[HSE06] monoclinic Cs2B2S3O13 (P21/c): theoretical smallest direct gap = 7.96 eV, theoretical band gap including spin-orbit coupling = 7.94 eV
[r2SCAN] NaRh3O6 (Cmcm) (remark: the magnetic order is undecided): maximum magnetic moment on an individual atom = 0.12 μ_B, saturation magnetization = 0.06 T, magnitude of the spin polarisation P at the Fermi energy = 41 %, lowest energy among non-FM spin configurations, referenced to FM = 0.0 meV per magnetic atom